Calculated properties

compound, symmetry, functional, result
P2Sr, P21/c, r2SCAN, cell volume V (Z = 6) 441.2 Å³; volume per atom 24.51 Å³
Mn2MoSi, C2/m, HSE06, volume of the unit cell 93.63 Å³; number of formula units Z 2
Mg8AlTe6Se3, P1, HSEsol, volume of the unit cell 1086 Å³; number of atoms in the cell 36; volume per atom 30.16 Å³
AgCu, P63/mmc, MS2, conventional cell volume 64.44 Å³; number of formula units Z 2
O8Si3Sn, C2/m, rigid-ion Morse (force field), unit cell volume 220.1 Å³; number of formula units Z 2; volume per atom 9.169 Å³
Zr3VFe8, P3m1, r2SCAN, unit cell volume 173.6 Å³; number of formula units Z 1; volume per atom 14.47 Å³
LaHTe, P-6m2, r²SCAN+rVV10, unit cell volume (3 atoms) 68.34 Å³; volume per atom 22.78 Å³
HgO6Ta2, P42/mnm, TM, unit cell volume (Z = 2) 232.1 Å³; volume per atom 12.89 Å³
CuO3Sm, Pnma, r2SCAN, unit-cell volume 222.0 Å³; number of formula units Z 4
Ba2HfZrO6, P4/mmm, AM05, conventional cell volume 145.7 Å³; number of formula units Z 1
Hf3TiV6Mo4, Cm, HSE06, volume of the unit cell 441.1 Å³; number of formula units Z 2
wurtzite SiGe, P63mc, r2SCAN, unit-cell volume 85.77 Å³; number of atoms in the cell 4
LiSiSe2, P-1, r2SCAN, unit cell volume 545.8 Å³; number of formula units Z 6; volume per atom 22.74 Å³
Bi4NaTe7, P-3m1, r²SCAN+rVV10, volume of the conventional unit cell 407.2 Å³; number of atoms in the cell 12
In5AlP6, P3m1, PET-OMat-S (machine-learned potential), unit cell volume (12 atoms) 305.3 Å³
Ag2CsF8Hg, P-1, r2SCAN, unit cell volume 212.9 Å³; number of formula units Z 1
B11 AgTi, -, PBEsol, cell volume 66.42 Å³; number of atoms in the cell 4
GaAl4N2Sb3, I-4m2, HSE06, unit cell volume 388.7 Å³; number of formula units Z 2
lithium aluminum tetrafluoride, Cmcm, r2SCAN, cell volume V 261.6 Å³; number of atoms in the cell 24
AuGaOS, P21/c, r2SCAN, unit cell volume 300.6 Å³; number of atoms in the cell 16
BaNpS3, Pnma, r²SCAN+rVV10, unit-cell volume 553.6 Å³; number of atoms in the cell 20
HfMo2ScW2, Imm2, optB88-vdW, conventional cell volume (12 atoms) 219.2 Å³; volume per atom 18.27 Å³
Ge9Sn, R3m, WC, conventional cell volume (hexagonal axes) 740.4 Å³; number of atoms in the cell 30; volume per atom 24.68 Å³
AlGaIn2Se6, Cm, PBEsol, unit-cell volume 552.4 Å³; number of atoms in the cell 20; volume per atom 27.62 Å³